Simulation summary

Sc₆Zr₂N [C2/c]
functional: r2SCAN meta-GGA
magnetization: 0.18 T
spin polarisation at the Fermi level: -6 %